1. tetragonal Fe5Co3 in P4/mmm, No. 123: r2SCAN meta-GGA modulus of elasticity in shear 113 GPa, Young's modulus E 286 GPa, Poisson's ratio ν 0.26, mass density 8.29 g/cm3, inverse volume compressibility 201 GPa, elastic anisotropy index Aᵁ 0.36
2. orthorhombic Ca3AgIn in Cmcm, No. 63: r2SCAN meta-GGA modulus of elasticity in shear 17.4 GPa, Young's modulus E 43.8 GPa, Poisson's ratio ν 0.26, mass density 3.79 g/cm3, inverse volume compressibility 30.1 GPa, elastic anisotropy index Aᵁ 0.92
3. rhombohedral La4RhAg2In in R-3m, No. 166: r2SCAN meta-GGA modulus of elasticity in shear 7.7 GPa, Young's modulus E 22.1 GPa, Poisson's ratio ν 0.44, mass density 7.58 g/cm3, inverse volume compressibility 60.0 GPa, elastic anisotropy index Aᵁ 49
4. orthorhombic Sc3ZnAl3 in Imm2, No. 44: r2SCAN meta-GGA modulus of elasticity in shear 61.4 GPa, Young's modulus E 148 GPa, Poisson's ratio ν 0.20, mass density 3.50 g/cm3, inverse volume compressibility 81.1 GPa, elastic anisotropy index Aᵁ 0.42
5. hexagonal ScHSe in P-6m2, No. 187: r2SCAN meta-GGA modulus of elasticity in shear 76.0 GPa, Young's modulus E 181 GPa, Poisson's ratio ν 0.19, mass density 4.98 g/cm3, inverse volume compressibility 98.6 GPa, elastic anisotropy index Aᵁ 0.03
6. monoclinic BiAlS3 in Pm, No. 6: r2SCAN+rVV10 modulus of elasticity in shear 16 GPa, Young's modulus E 41 GPa
7. hexagonal SrAs in P-62m, No. 189: r2SCAN+rVV10 modulus of elasticity in shear 27.2 GPa, Young's modulus E 67.8 GPa, Poisson's ratio ν 0.25, mass density 4.42 g/cm3, inverse volume compressibility 44.7 GPa, elastic anisotropy index Aᵁ 0.07
8. CaAu6Zn in P4/mmm: r2SCAN meta-GGA modulus of elasticity in shear 17.1 GPa, Young's modulus E 48.7 GPa, Poisson's ratio ν 0.42, mass density 13.3 g/cm3, inverse volume compressibility 106 GPa, elastic anisotropy index Aᵁ 14
9. orthorhombic Fe4Zn in Fmmm, No. 69: r2SCAN meta-GGA modulus of elasticity in shear 62.1 GPa, Young's modulus E 164 GPa, Poisson's ratio ν 0.32, mass density 7.94 g/cm3, inverse volume compressibility 152 GPa, elastic anisotropy index Aᵁ 2.2
10. tetragonal La4Fe3Al16 in P4/mmm, No. 123: r2SCAN meta-GGA modulus of elasticity in shear 60.7 GPa, Young's modulus E 144 GPa, Poisson's ratio ν 0.19, mass density 4.28 g/cm3, inverse volume compressibility 76.2 GPa, elastic anisotropy index Aᵁ 0.05
11. VRh2Cu in Pmmn: r2SCAN meta-GGA modulus of elasticity in shear 47.7 GPa, Young's modulus E 134 GPa, Poisson's ratio ν 0.41, mass density 10.3 g/cm3, inverse volume compressibility 244 GPa, elastic anisotropy index Aᵁ 11
12. tetragonal SrPdSn2Si in I4mm, No. 107: r2SCAN meta-GGA modulus of elasticity in shear 30.4 GPa, Young's modulus E 80.0 GPa, Poisson's ratio ν 0.32, mass density 6.50 g/cm3, inverse volume compressibility 72.0 GPa, elastic anisotropy index Aᵁ 0.19
13. monoclinic Cu3O2(BO3) in P21/c, No. 14: r2SCAN meta-GGA modulus of elasticity in shear 46.1 GPa, Young's modulus E 117 GPa, Poisson's ratio ν 0.27, mass density 5.20 g/cm3, inverse volume compressibility 63.6 GPa, elastic anisotropy index Aᵁ 4.5
14. cubic Ta3Mn2GaN in Fd-3m, No. 227: r2SCAN meta-GGA modulus of elasticity in shear 134 GPa, Young's modulus E 326 GPa
15. monoclinic Sr4Ir2Zn3 in C2/m, No. 12: r2SCAN meta-GGA modulus of elasticity in shear 18.7 GPa, Young's modulus E 47.9 GPa, Poisson's ratio ν 0.28, mass density 6.40 g/cm3, inverse volume compressibility 34.3 GPa, elastic anisotropy index Aᵁ 0.79
16. rhombohedral Pb8Cd(BO3)6 in R-3, No. 148: r2SCAN meta-GGA modulus of elasticity in shear 12.0 GPa, Young's modulus E 32.8 GPa, Poisson's ratio ν 0.37, mass density 6.92 g/cm3, inverse volume compressibility 39.9 GPa, elastic anisotropy index Aᵁ 2.0; vs expt.: density 7.159 g/cm³ (X-ray density)
17. tetragonal Sr2Cu2ZnO2S2 in I4/mmm, No. 139: r2SCAN meta-GGA modulus of elasticity in shear 48.1 GPa, Young's modulus E 122 GPa, Poisson's ratio ν 0.27, mass density 5.44 g/cm3, inverse volume compressibility 84.3 GPa, elastic anisotropy index Aᵁ 0.25
18. orthorhombic V2Fe4GeSi in Pmmm, No. 47: r2SCAN meta-GGA modulus of elasticity in shear 94 GPa, Young's modulus E 238 GPa
19. tetragonal Mn2CoGa3 in P4/mmm, No. 123: r2SCAN meta-GGA modulus of elasticity in shear 69 GPa, Young's modulus E 172 GPa
20. tetragonal ZrAgZn2 in P4/mmm, No. 123: r2SCAN meta-GGA modulus of elasticity in shear 35.2 GPa, Young's modulus E 95.3 GPa, Poisson's ratio ν 0.35, mass density 8.10 g/cm3, inverse volume compressibility 108 GPa, elastic anisotropy index Aᵁ 4.6
21. B2 IrGa: r2SCAN meta-GGA modulus of elasticity in shear 69.1 GPa, Young's modulus E 190 GPa, Poisson's ratio ν 0.37, mass density 15.7 g/cm3, inverse volume compressibility 246 GPa, elastic anisotropy index Aᵁ 0.00
22. tetragonal AgZnIn4 in P4/mmm, No. 123: r2SCAN meta-GGA modulus of elasticity in shear 18.2 GPa, Young's modulus E 49.1 GPa, Poisson's ratio ν 0.35, mass density 7.40 g/cm3, inverse volume compressibility 53.0 GPa, elastic anisotropy index Aᵁ 0.13
23. orthorhombic Ba2BiFeS5 in Pnma, No. 62: r2SCAN+rVV10 modulus of elasticity in shear 20.8 GPa, Young's modulus E 52.3 GPa, Poisson's ratio ν 0.26, mass density 4.89 g/cm3, inverse volume compressibility 34.3 GPa, elastic anisotropy index Aᵁ 1.1
24. tetragonal Rb4NaLi3O4 in P-42m, No. 111: r2SCAN meta-GGA modulus of elasticity in shear 18 GPa, Young's modulus E 43 GPa